Simulation summary

At the r2SCAN meta-GGA level, SrBa<sub>3</sub>Sb<sub>2</sub>O<sub>9</sub> (P-1) shows an elastic stiffness constant C<sub>45</sub> of 9.4 GPa, an elastic stiffness constant C<sub>46</sub> of -0.6 GPa and an elastic stiffness constant C<sub>56</sub> of 4.0 GPa.

At the r2SCAN meta-GGA level, the manganese nickel platinum nitride MnNi<sub>2</sub>PtN (P4/mmm) shows an elastic stiffness constant C<sub>11</sub> of 347 GPa, an elastic stiffness constant C<sub>12</sub> of 143 GPa, an elastic stiffness constant C<sub>13</sub> of 135 GPa, an elastic stiffness constant C<sub>33</sub> of 360 GPa, an elastic stiffness constant C<sub>44</sub> of 81.4 GPa and an elastic stiffness constant C<sub>66</sub> of 71.7 GPa.